Calculated properties

compound; symmetry; functional; result
Co5Ni; P-62m; r²SCAN; "elastic constant (C11) 343 GPa; elastic constant (C12) 218 GPa; elastic constant (C13) 128 GPa; elastic constant (C33) 428 GPa; elastic constant (C44) 93.8 GPa"
C8H10BLiO10; P-1, No. 2; r2SCAN+rVV10; "elastic constant (C11) 33.4 GPa; elastic constant (C12) 7.9 GPa; elastic constant (C13) 6.5 GPa; elastic constant (C22) 17.2 GPa; elastic constant (C23) 6.4 GPa; elastic constant (C33) 23.5 GPa"
C18H10Cl8CuF4N2S2; P-1, No. 2; r2SCAN+rVV10; "elastic constant (C45) 0.0 GPa; elastic constant (C46) -1.4 GPa; elastic constant (C56) 1.0 GPa"
C10H16O2; Cc, No. 9; r2SCAN+rVV10; "elastic constant (C44) 13.1 GPa; elastic constant (C55) 10.4 GPa; elastic constant (C66) 7.8 GPa; elastic constant (C15) 0.4 GPa; elastic constant (C25) -0.5 GPa; elastic constant (C35) -0.6 GPa"
Sc6SnAs2S3; C2/m, No. 12; r²SCAN; elastic constant (C46) -12.0 GPa
CaAg2In2; C2/m, No. 12; r²SCAN; "elastic constant (C44) 22.0 GPa; elastic constant (C55) 13.4 GPa; elastic constant (C66) 10.8 GPa; elastic constant (C15) -6.1 GPa; elastic constant (C25) 3.0 GPa; elastic constant (C35) -21.8 GPa"
Ti6MnRu5; Immm, No. 71; r²SCAN; "elastic constant (C44) 88.1 GPa; elastic constant (C55) 164 GPa; elastic constant (C66) 87.5 GPa"
BaCa(CO3)2; P321; r²SCAN; "elastic constant (C11) 127 GPa; elastic constant (C12) 62.2 GPa; elastic constant (C13) 39.4 GPa; elastic constant (C33) 82.2 GPa; elastic constant (C44) 23.5 GPa; elastic constant (C14) -3.4 GPa"
V3Ni2Rh3; Immm, No. 71; r²SCAN; "elastic constant (C44) 152 GPa; elastic constant (C55) 127 GPa; elastic constant (C66) 118 GPa"
TiV2MoO6; R3; r2SCAN+U; elastic constant (C15) 34.1 GPa
CaNiAl4; Pmma, No. 51; r²SCAN; "elastic constant (C44) 77.1 GPa; elastic constant (C55) 53.7 GPa; elastic constant (C66) 85.5 GPa"
MgNiRhZn; F-43m, No. 216; r²SCAN; "elastic constant (C11) 198 GPa; elastic constant (C12) 121 GPa; elastic constant (C44) 95.1 GPa"
C6H16Br6N4O4Re; P-1; r2SCAN+rVV10; "elastic constant (C44) 8.2 GPa; elastic constant (C55) 8.8 GPa; elastic constant (C66) 10.1 GPa; elastic constant (C14) -1.2 GPa; elastic constant (C15) -5.9 GPa; elastic constant (C16) -1.8 GPa"
Ca4Cu3In; Pmm2, No. 25; r²SCAN; "elastic constant (C11) 45.7 GPa; elastic constant (C12) 29.0 GPa; elastic constant (C13) 29.7 GPa; elastic constant (C22) 57.1 GPa; elastic constant (C23) 33.0 GPa; elastic constant (C33) 52.4 GPa"
Sn(SeO3)2; Pa-3, No. 205; r²SCAN; "elastic constant (C11) 57.6 GPa; elastic constant (C12) 32.8 GPa; elastic constant (C44) 42.7 GPa"
SrMg2Al9; R-3m, No. 166; r²SCAN; "elastic constant (C11) 88.5 GPa; elastic constant (C12) 56.6 GPa; elastic constant (C13) 44.1 GPa; elastic constant (C33) 120 GPa; elastic constant (C44) 28.0 GPa; elastic constant (C14) -1.2 GPa"